Calculations on MnGeO3 (Pbca, no. 61) with DFT-r2SCAN yield a unit cell volume of 976.0 Å³ and a number of formula units Z of 16.
Calculations on ZrMgTe2IBr (P3m1, no. 156) with r2SCAN+rVV10 yield a volume of the unit cell (6 atoms) of 186.6 Å³ and a volume per atom of 31.10 Å³.
With DFT-PBE, we obtain for Co2FeP (I-4, no. 82) a volume of the unit cell of 349.4 Å³, a number of formula units Z of 8 and a volume per atom of 10.92 Å³.
Calculations on PtPdMnO6 (P312, no. 149) with r2SCAN+rVV10 yield a cell volume (Z = 1) of 99.57 Å³.
Calculations on Mg2SbO6As (Cmcm, no. 63) with DFT-r2SCAN yield a cell volume V of 518.4 Å³ and a number of formula units Z of 4.
With r2SCAN+rVV10, we obtain for ordered SrI1.5Br0.5 (P21, no. 4) a cell volume V (12 atoms) of 469.6 Å³ and a volume per atom of 39.13 Å³.
With r2SCAN+rVV10, we obtain for Cd2Cs2Te2Se (C2/m, no. 12) a conventional cell volume of 535.4 Å³ and a number of atoms in the cell of 14.
Calculations on YPdAs (P63mc) with WC yield a unit cell volume (Z = 2) of 116.4 Å³ and a volume per atom of 19.39 Å³.
With DFT-PBEsol, we obtain for TiLaGe (P4/nmm, no. 129) a unit cell volume (Z = 2) of 133.8 Å³.
Calculations on LaCuNb2O7Cl (P4/mmm) with r2SCAN+U yield a unit cell volume (Z = 1) of 176.0 Å³ and a volume per atom of 14.67 Å³.
Calculations on CsPd2H (Fd-3m) with DFT-PBEsol yield a cell volume V (32 atoms) of 573.4 Å³ and a volume per atom of 17.92 Å³.
With DFT-PBEsol, we obtain for Sc5As4Se (I4/m, no. 87) a unit cell volume of 395.3 Å³, a number of atoms in the cell of 20 and a volume per atom of 19.76 Å³.
Calculations on Ga2AlZnBa (Imm2, no. 44) with PET-OMAD-S (machine-learned potential) yield a conventional cell volume of 214.3 Å³ and a number of atoms in the cell of 10.
Calculations on cinnabar-type CdTe with DFT-HSE06 yield a volume of the unit cell (Z = 3) of 188.4 Å³ and a volume per atom of 31.40 Å³.
With PET-MAD-S 1.6 (machine-learned potential), we obtain for BaZn2AlSn (I4mm) a conventional cell volume (10 atoms) of 240.2 Å³.
With SevenNet-l3i5 (machine-learned potential), we obtain for In5As2Sb3 (Cm, no. 8) a unit cell volume of 673.9 Å³ and a number of formula units Z of 2.
With PET-OMat-S (machine-learned potential), we obtain for BiIn2Te (Cmcm, no. 63) a cell volume V of 549.8 Å³, a number of formula units Z of 4 and a volume per atom of 34.37 Å³.
With PET-OMAD-S (machine-learned potential), we obtain for ZrSi2 (Fddd, no. 70) a volume of the conventional unit cell of 389.8 Å³ and a number of atoms in the cell of 24.
Calculations on Al2SiO5 (Cmcm, no. 63) with MACE-MPA-0 (machine-learned potential) yield a conventional cell volume (32 atoms) of 303.5 Å³.
Calculations on Bi2Mg2Ca (P-3m1, no. 164) with DFT-r2SCAN yield a unit cell volume of 150.4 Å³, a number of atoms in the cell of 5 and a volume per atom of 30.08 Å³.
With r2SCAN+rVV10, we obtain for TiWSTe3 (Cm) a volume of the conventional unit cell of 296.0 Å³ and a number of atoms in the cell of 12.
With PET-OMAD-S+D3(BJ) (machine-learned potential), we obtain for Cu2ZnSiS3Te (Cm) a unit cell volume of 299.2 Å³, a number of atoms in the cell of 16 and a volume per atom of 18.70 Å³.
With PET-OMat-S (machine-learned potential), we obtain for Sn2Ge2RuP4 (P1, no. 1) a volume of the unit cell (Z = 1) of 185.1 Å³ and a volume per atom of 20.57 Å³.
Calculations on Ga4GeAs2Se (I-42m, no. 121) with DFT-r2SCAN yield a volume of the conventional unit cell (16 atoms) of 371.9 Å³.
With PET-OMAD-S (machine-learned potential), we obtain for ZnAl (P-6m2, no. 187) a volume of the conventional unit cell of 31.27 Å³ and a number of formula units Z of 1.
With DFT-HSE06, we obtain for TiBa3O5 (P-43m, no. 215) a volume of the conventional unit cell of 175.7 Å³ and a number of atoms in the cell of 9.
With PBE+U, we obtain for cubic NiO a unit cell volume of 76.80 Å³ and a number of formula units Z of 4.
With DFT (LDA), we obtain for ordered CoSi0.5Ge0.5 (Cm, no. 8) a cell volume (16 atoms) of 190.6 Å³.
With DFT-r2SCAN, we obtain for Ni2CoTa3Si3 (P3m1, no. 156) a volume of the unit cell of 136.0 Å³ and a number of formula units Z of 1.
With PET-OMAD-S+D3(BJ) (machine-learned potential), we obtain for Al5N2PAs2 (R3m) a unit cell volume (hexagonal axes, 30 atoms) of 492.9 Å³.
With DFT-HSE06, we obtain for SiP (Pnnm) a volume of the conventional unit cell (Z = 4) of 163.0 Å³.
Calculations on Pb3C2Ge (P3m1, no. 156) with DFT-PBEsol yield a unit cell volume of 263.6 Å³ and a number of atoms in the cell of 12.